Calculated properties

Crystal	Symmetry	System	Functional	Remark	Result
rhenium selenide sulfide(111) slab	F-43m	-	r²SCAN+rVV10	may be polar	surface energy 1.3 J/m²
Bi2OS2	Cmc21	mobile holes (h⁺)	r²SCAN+SOC	The undoped crystal's own electrons and holes change the coefficient by 10 μV/K or more up to 10¹⁸ per cm³ at 900 K, and the second set's often at heavier doping and lower temperature too. Those values hang on the gap, and on giving electrons and holes the same relaxation time. r2SCAN usually makes a gap too narrow. HSE06 gives these bands a gap of 1.29 eV	Seebeck coefficient at 300 K (doping 1e+18 per cm³) 500 μV/K; Seebeck coefficient at 300 K (doping 1e+19 per cm³) 304 μV/K; Seebeck coefficient at 300 K (doping 1e+20 per cm³) 129 μV/K; Seebeck coefficient at 300 K (doping 1e+21 per cm³) 38 μV/K
Ga4Co3Mn	P4/mmm	-	r²SCAN	doubtful	formation energy -0.2 eV per atom
amorphous Zr–Cu–Ti–B (53 at.% Zr, 13 at.% Cu, 6 at.% Ti and 28 at.% B)	-	-	r²SCAN	a learned potential made the glass	density 6.292 g/cm³; formation energy -0.211 eV/atom
AuO	C2/c	-	HSE06+SOC	-	undoped Seebeck coefficient (third, 300 K) -77 μV/K; undoped Seebeck coefficient (third, 600 K) -72 μV/K; undoped Seebeck coefficient (third, 900 K) -90 μV/K
Ca4Cu8SnGeAs6	I-42m	-	HSE03	-	density of states within about 0.4 eV of the Fermi level 0.228 states/eV per atom
defect chalcopyrite cadmium selenogallate	-	negative charge carriers (e⁻)	HSE06+SOC	-	Seebeck coefficient at 300 K (doping 1e+18 per cm³) -270 μV/K; Seebeck coefficient at 300 K (doping 1e+19 per cm³) -105 μV/K; Seebeck coefficient at 300 K (doping 1e+20 per cm³) -28 μV/K
GeAs2Se5	C2	-	r²SCAN+rVV10	-	volume 26 Å³ per atom
Ga3ZnAs3Te	R3m	-	r²SCAN+rVV10	-	density 5.46 g/cm³; cohesive energy 3.21 eV/atom
Ga3La10Te3	P-62m	-	r²SCAN	-	resistivity times mean free path along worst axis 53.0 ×10⁻¹⁶ Ω m²; spin polarisation of current 39 %
BiCa2	I4/mmm	-	HSE06+SOC	-	undoped Seebeck coefficient (300 K) -195 μV/K; undoped Seebeck coefficient (600 K) -203 μV/K; undoped Seebeck coefficient (900 K) -192 μV/K
V3CsTe2O12	P63	temperature: 300	Boltzmann equation in PET-MAD, on a structure that the potential relaxed and DFT didn't	-	mean lattice thermal conductivity at 300 K by the Boltzmann equation in a learned potential 1.71 W/(m K); lattice thermal conductivity in its best direction at 300 K by the Boltzmann equation in a learned potential 1.74 W/(m K); lattice thermal conductivity in its worst direction at 300 K by the Boltzmann equation in a learned potential 1.65 W/(m K); ratio of the best direction's lattice thermal conductivity to the worst's at 300 K by the Boltzmann equation in a learned potential 1.06; mean lattice thermal conductivity with one isotope of each element at 300 K by the Boltzmann equation in a learned potential 1.77 W/(m K); mean width of the phonons, as a share of their frequency, at 300 K by the Boltzmann equation in a learned potential 1.81 %